Simulation summary

Within DFT-r2SCAN, monoclinic CuFe₃S₅ (P2₁) is found to have a unit cell volume of 359.6 Å³, a number of atoms in the cell of 18 and a volume per atom of 19.98 Å³.
hexagonal TaS (P6̄m2) was studied in DFT (LDA), where its unit cell volume (Z = 1) equals 29.45 Å³ and its volume per atom equals 14.73 Å³.
Within DFT-PBE, Ag2TiWO6 (R3) is found to have a unit cell volume (hexagonal axes, 30 atoms) of 360.9 Å³.
tetragonal Ba₁₂SrCa₃ (P4/mmm) was studied in DFT-r2SCAN, where its unit cell volume equals 991.0 Å³ and its number of formula units Z equals 1.
Within DFT (LDA), hexagonal SnGe₃Br₈ (P6̄m2) is found to have a unit cell volume of 365.1 Å³ and a number of formula units Z of 1.
Within DFT-r2SCAN, hexagonal VZnGa (P6₃/mmc) (remark: doubtful) is found to have a unit cell volume of 85.66 Å³ and a number of atoms in the cell of 6.
Within DFT-HSE06, tetragonal Pb₄CdSe₂Te₃ (I4mm) is found to have a unit cell volume of 627.7 Å³ and a number of atoms in the cell of 20.
tetragonal Ni₃Ir₂Cu₂Pb (P4/nmm) was studied in DFT-r2SCAN, where its unit cell volume (16 atoms) equals 234.1 Å³ and its volume per atom equals 14.63 Å³.
Within DFT-PBE, YInSc2Al2N6 (C2) is found to have a unit cell volume (24 atoms) of 272.7 Å³ and a volume per atom of 11.36 Å³.
orthorhombic Ni₆Pd₂Hg₂Zn₅Al₂ (Cmmm) was studied in DFT-r2SCAN, where its unit cell volume equals 453.2 Å³, its number of formula units Z equals 2 and its volume per atom equals 13.33 Å³.
Within SevenNet-0 (machine-learned potential), GaNbO4 (I-4m2) is found to have a unit cell volume of 152.1 Å³, a number of formula units Z of 2 and a volume per atom of 12.68 Å³.
hexagonal AlBNAs (P6̄m2) was studied in PBE+D3(BJ), where its unit cell volume equals 65.16 Å³, its number of atoms in the cell equals 4 and its volume per atom equals 16.29 Å³.
C7H12Cl6N6O6 (C2) was studied in r²SCAN+D3(BJ), where its unit cell volume (74 atoms) equals 866.8 Å³ and its volume per atom equals 11.71 Å³.
rhombohedral Y₂SnS₄ (R3̄m) was studied in DFT-r2SCAN, where its unit cell volume (hexagonal axes) equals 547.3 Å³ and its number of atoms in the cell equals 21.
Within DFT-r2SCAN, Fe2NiAl3 (P4/mmm) is found to have a unit cell volume of 69.36 Å³, a number of formula units Z of 1 and a volume per atom of 11.56 Å³.
Within DFT-PBE, RuCoAgAl (F-43m) is found to have a unit cell volume of 225.8 Å³ and a number of formula units Z of 4.
Within MACE-MPA-0 (machine-learned potential), 2H-AlN is found to have a unit cell volume of 42.71 Å³ and a number of formula units Z of 2.
tetragonal WSe₃ (P4/ncc) was studied in r²SCAN+D3(BJ), where its unit cell volume equals 457.2 Å³ and its number of atoms in the cell equals 16.
Within DFT (LDA), hexagonal TiC (P6̄m2) is found to have a unit cell volume (2 atoms) of 20.57 Å³ and a volume per atom of 10.29 Å³.
Within DFT-PBE, orthorhombic ZnInGaO₄ (Imma) is found to have a unit cell volume (28 atoms) of 337.3 Å³.
Within DFT-r2SCAN, orthorhombic LaInO₃ (Imma) is found to have a unit cell volume of 283.4 Å³ and a number of formula units Z of 4.
Within PET-OMat-S (machine-learned potential), cubic ordered MnRuRhSi₀.₇₅Ge₀.₂₅ (P4̄3m) is found to have a unit cell volume of 212.9 Å³, a number of atoms in the cell of 16 and a volume per atom of 13.31 Å³.
Within r²SCAN+rVV10, monoclinic LaPuNI₂Br (C2/m) is found to have a unit cell volume (Z = 4) of 733.7 Å³.
Within EAM (force field), Co4Pt6Ni2CuAu3 (P1) is found to have a unit cell volume of 214.9 Å³, a number of formula units Z of 1 and a volume per atom of 13.43 Å³.
Within DFT-PBEsol, BeCd4Te5 (I-4) is found to have a unit cell volume of 625.9 Å³ and a number of formula units Z of 2.
Within DFT-r2SCAN, Ba5Ta4O15 (P-3m1) is found to have a unit cell volume (24 atoms) of 345.1 Å³.
Within DFT-PBEsol, tetragonal NbCrN₂ (P4/mmm) is found to have a unit cell volume of 38.64 Å³ and a number of atoms in the cell of 4.
orthorhombic Ba₂NiGa (Amm2) was studied in r²SCAN+rVV10, where its unit cell volume (8 atoms) equals 248.6 Å³.
trigonal Ba₃ZrTi₂O₉ (P3̄m1) was studied in PW91, where its unit cell volume (15 atoms) equals 206.3 Å³.
rock-salt CrN (Fm-3m) was studied in DFT-PBEsol (remark: not the ground state), where its unit cell volume equals 66.55 Å³ and its number of atoms in the cell equals 8.
Within PET-OMAD-S (machine-learned potential), Sr2GaPO6 (Fm-3m) is found to have a unit cell volume of 414.5 Å³ and a number of formula units Z of 4.
hexagonal YHSe (P6̄m2) was studied in DFT-r2SCAN, where its unit cell volume (Z = 1) equals 50.01 Å³.